Simulation summary

Q: What does LDA give for Sr2TiNbO6 [P4/mmm]?
A: The volume of the conventional unit cell (Z = 1) is 121.4 Å³ and the volume per atom is 12.14 Å³.

Q: What does PET-OMat-S (machine-learned potential) give for low cristobalite (SiO2)?
A: The volume of the conventional unit cell (Z = 4) is 183.1 Å³.

Task: estimate the SOGGA11 result for Ba6ZrO8 [Fm-3m].
Answer: volume of the conventional unit cell (60 atoms) 1257 Å³ and volume per atom 20.96 Å³

Q: What does HSE06 give for PdIn3Bi3 [I4mm]?
A: The volume of the conventional unit cell is 371.6 Å³ and the number of atoms in the cell is 14.

Q: What does PBEsol give for CuSbS2 [R-3m]?
A: The volume of the conventional unit cell (hexagonal axes, Z = 3) is 217.6 Å³.

Task: estimate the r2SCAN+rVV10 result for As2O3 [C2].
Answer: volume of the conventional unit cell (10 atoms) 165.0 Å³

Q: What does SevenNet-l3i5 (machine-learned potential) give for Cu2Se [Cmcm]?
A: The volume of the conventional unit cell (Z = 4) is 221.4 Å³.

Task: estimate the rVV10 result for C18H12N2O2 [C2] (remark: doubtful: the cell isn't fully relaxed).
Answer: volume of the conventional unit cell 667.0 Å³ and number of atoms in the cell 68

Q: What does PBE give for TiIrCoAl [P4mm]?
A: The volume of the conventional unit cell is 54.22 Å³, the number of atoms in the cell is 4 and the volume per atom is 13.56 Å³.

Task: estimate the r²SCAN result for LuAg5 [C2/m].
Answer: volume of the conventional unit cell 223.6 Å³ and number of formula units Z 2

Q: What does r2SCAN+rVV10 give for Li4AgI5 [Pna2_1]?
A: The volume of the conventional unit cell (Z = 4) is 1299 Å³.

Q: What does SevenNet-l3i5 (machine-learned potential) give for CuSbOSe [R3m]?
A: The volume of the conventional unit cell (hexagonal axes) is 225.5 Å³ and the number of formula units Z is 3.

Task: estimate the PBEsol result for high-temperature hexagonal BaAl2O4.
Answer: volume of the conventional unit cell 206.8 Å³ and number of formula units Z 2

Q: What does PBEsol give for Ag5Cu4Ge2Sb [P3m1]?
A: The volume of the conventional unit cell is 193.2 Å³ and the number of formula units Z is 1.

Task: estimate the PET-OMat-S (machine-learned potential) result for TiMoSi4 [Amm2] (remark: doubtful: it relaxed to a cell whose proportions differ from the given one's by over 8%).
Answer: volume of the conventional unit cell 170.0 Å³ and number of atoms in the cell 12

Task: estimate the LDA result for Na3LuO3 [Pm-3m].
Answer: volume of the conventional unit cell (7 atoms) 92.36 Å³

Q: What does r²SCAN give for ScCoAl [Amm2]?
A: The volume of the conventional unit cell is 373.2 Å³ and the number of formula units Z is 8.

Task: estimate the vdW-DF2 result for CrF3 [R-3c].
Answer: volume of the conventional unit cell (hexagonal axes, Z = 6) 299.3 Å³

Task: estimate the r²SCAN result for CsSbSe2 [C2/c].
Answer: volume of the conventional unit cell (16 atoms) 666.2 Å³

Q: What does HSE06 give for CdZn3S2Se2 [Cm]?
A: The volume of the conventional unit cell is 365.8 Å³ and the number of formula units Z is 2.

Task: estimate the PET-MAD-S 1.6+D3(BJ) (machine-learned potential) result for Ge3H12GaN [R3m].
Answer: volume of the conventional unit cell (hexagonal axes, 51 atoms) 661.8 Å³

Q: What does HSE06 give for Zr6PtPd [Pm-3]?
A: The volume of the conventional unit cell is 161.8 Å³, the number of formula units Z is 1 and the volume per atom is 20.22 Å³.

Q: What does HSE06+D3 give for Bi2SnTe4 [R-3m]?
A: The volume of the conventional unit cell (hexagonal axes, 21 atoms) is 670.5 Å³.

Task: estimate the r²SCAN result for Mg4NiZn [I4/mcm].
Answer: volume of the conventional unit cell (24 atoms) 441.8 Å³